Computed values

At the r²SCAN level, monoclinic Au3Cs2H6 [C2/m, no. 12] shows a bare Drude plasma energy of 2.32 eV, a lowest of the three principal unscreened plasma energies of 0.25 eV, a lowest plasmon frequency of 1.47 eV, an interband threshold energy Eib of 1.54 eV, a transparency bandwidth above the plasmon resonance of 0.06 eV and an absorptance averaged over the solar spectrum in the opaque limit of 76 %.

At the r²SCAN+rVV10 level, trigonal BiAgSe2 [P-3m1, no. 164] shows an energy above the ground-state hull of 27 meV/atom, a cohesive energy of 3.08 eV per atom, a mass per unit volume of 7.96 g/cm³ and a SOC-corrected formation energy of -0.239 eV per atom. Measurements on BiAgSe2 (room-temperature phase, hexagonal, P-3m1) find a density of 7.94 g/cm³ (298 K, X-ray).

According to r²SCAN+rVV10, orthorhombic Ba3SiS5 [Pnma, no. 62] (evaluated at temperature T = 300 K) has a heat-carrier mean free path (median) of 32 nm, a median group speed of heat-conducting phonon modes of 2.2 km/s and a median τph (heat carriers) of 14 ps.

According to r²SCAN, Ti2TaZn3 [P4/mmm] has a reflectivity at 450 nm of 50 %, a reflectivity at 550 nm of 50 %, a reflectivity at 633 nm of 50 % and a reflectivity at 650 nm of 51 %.